DFT results

formula	space group	theory	result
As1 F4 Na1	Cmmm	DFT-PBEsol	volume of the unit cell 172.3 Å³; number of atoms in the cell 12
ordered In0.5Ga0.5P0.5As0.5	Pm	DFT (r2SCAN)	volume of the unit cell (8 atoms) 193.1 Å³
Ga3AlO6	R-3	PBE0	volume of the unit cell (hexagonal axes) 575.5 Å³; number of formula units Z 6; volume per atom 9.592 Å³
LiYRhSb	F-43m	PET-MAD-S 1.6 (machine-learned potential)	volume of the unit cell 292.6 Å³; number of atoms in the cell 16; volume per atom 18.29 Å³
In4 Sb3 Se1	Pmm2	DFT-PBEsol	volume of the unit cell 216.0 Å³; number of atoms in the cell 8
Na1 Nb1 S2	P63/mmc	DFT-PBE	volume of the unit cell (Z = 2) 144.8 Å³; volume per atom 18.10 Å³
fluorite-type CoSi2	Fm-3m	LDA+SOC	volume of the unit cell (12 atoms) 146.6 Å³
Ag1 In2 Mg6	P-62m	DFT (r2SCAN)	volume of the unit cell 194.3 Å³; number of atoms in the cell 9
Ga4GeS4	Pa-3	DFT (r2SCAN)	volume of the unit cell 1530 Å³; number of formula units Z 8
boron carbide (B13C2)	-	LAK	volume of the unit cell (hexagonal axes) 337.6 Å³; number of atoms in the cell 45
Au3 Mg2 Ni1 Zn10	Cm	DFT-PBEsol	volume of the unit cell (Z = 2) 486.6 Å³; volume per atom 15.21 Å³
B2 Fe1 Ta1	Pnma	DFT (r2SCAN)	volume of the unit cell 154.9 Å³; number of atoms in the cell 16
lanthanum nickel borocarbide (LaNi2B2C)	I4/mmm	rSCAN	volume of the unit cell 139.0 Å³; number of atoms in the cell 12
KSrNi2P2	P-3m1	DFT (r2SCAN)	volume of the unit cell (6 atoms) 124.4 Å³
O8 Ti2 V1 W1	Pmmm	DFT-PBEsol	volume of the unit cell 124.9 Å³; number of atoms in the cell 12; volume per atom 10.41 Å³
Ba2 Li3 Mg1	P63/mmc	DFT (LDA)	volume of the unit cell (12 atoms) 367.1 Å³
Al9 Ni2 Sr1	P6/mmm	DFT-PBEsol	volume of the unit cell 208.6 Å³; number of formula units Z 1
LuY3O6	R-3	DFT (r2SCAN)	volume of the unit cell (hexagonal axes) 882.6 Å³; number of formula units Z 6; volume per atom 14.71 Å³
Ca3Pr22C8Br40	P-1	r2SCAN+rVV10	volume of the unit cell 2186 Å³; number of formula units Z 1; volume per atom 29.95 Å³
Pb2ZnSTe2	P3m1	MACE-MPA-0 (machine-learned potential)	volume of the unit cell 214.8 Å³; number of atoms in the cell 6
Mn5 S8	C2/m	DFT-PBE	volume of the unit cell 452.2 Å³; number of formula units Z 2
Cu1 Ni1 P2	P-3m1	DFT (LDA)	volume of the unit cell (4 atoms) 50.91 Å³
B4 Be1 Cr5	P4/m	DFT (r2SCAN)	volume of the unit cell 84.70 Å³; number of formula units Z 1
Al1 Cu3 I2 Te2	P-4m2	DFT (r2SCAN)	volume of the unit cell 219.3 Å³; number of formula units Z 1